- tetragonal La5Si2Sb in I4/mcm, tetragonal: DFT (r2SCAN) (ρλ)_max (worst transport axis) 37.8 ×10⁻¹⁶ Ω m², spin polarisation of the current 28 %
- rhombohedral La3Ir2 in R-3, rhombohedral: DFT (r2SCAN) (ρλ)_max (worst transport axis) 30.0 ×10⁻¹⁶ Ω m²
- orthorhombic Y2Zn3Si in Pmm2, orthorhombic: DFT (r2SCAN) (ρλ)_max (worst transport axis) 22.4 ×10⁻¹⁶ Ω m²
- Rh5Zn2InB2 in P4/mbm: DFT (r2SCAN) (ρλ)_max (worst transport axis) 29.2 ×10⁻¹⁶ Ω m²
- tetragonal Ti2NiZn in P4/mmm, tetragonal: DFT (r2SCAN) (ρλ)_max (worst transport axis) 70.7 ×10⁻¹⁶ Ω m²
- rhombohedral Mn2As3 in R-3c, rhombohedral: DFT (r2SCAN) (ρλ)_max (worst transport axis) 23.4 ×10⁻¹⁶ Ω m²
- orthorhombic La2Pd6Si in Immm, orthorhombic: DFT (r2SCAN) (ρλ)_max (worst transport axis) 54.5 ×10⁻¹⁶ Ω m²
- Y2Rh3Sb in P63/mmc: DFT (r2SCAN) (ρλ)_max (worst transport axis) 41.0 ×10⁻¹⁶ Ω m²
- NaRh2GeAs in I4mm: DFT (r2SCAN) (ρλ)_max (worst transport axis) 23.3 ×10⁻¹⁶ Ω m²
- Ca3Ag2 in Immm: DFT (r2SCAN) (ρλ)_max (worst transport axis) 23.4 ×10⁻¹⁶ Ω m²
- hexagonal Mg2Zr3Au3 in P63/mcm, hexagonal: DFT (r2SCAN) (ρλ)_max (worst transport axis) 43.4 ×10⁻¹⁶ Ω m²
- Ba4CuZn in P4/mmm: r2SCAN+rVV10 (ρλ)_max (worst transport axis) 42.0 ×10⁻¹⁶ Ω m², spin polarisation of the current 4 %
- orthorhombic CoIrGe in Pnma, orthorhombic: DFT (r2SCAN) (ρλ)_max (worst transport axis) 20.3 ×10⁻¹⁶ Ω m², spin polarisation of the current 22 %
- monoclinic Ti2FeSb in P21/m, monoclinic: DFT (r2SCAN) (ρλ)_max (worst transport axis) 35.1 ×10⁻¹⁶ Ω m²
- tetragonal CrFe14Al in P4/mmm, tetragonal: DFT (r2SCAN) (ρλ)_max (worst transport axis) 14.2 ×10⁻¹⁶ Ω m², spin polarisation of the current 67 %
- LaPd2O4 in I41/a: DFT (r2SCAN) (ρλ)_max (worst transport axis) 146 ×10⁻¹⁶ Ω m², spin polarisation of the current 9 %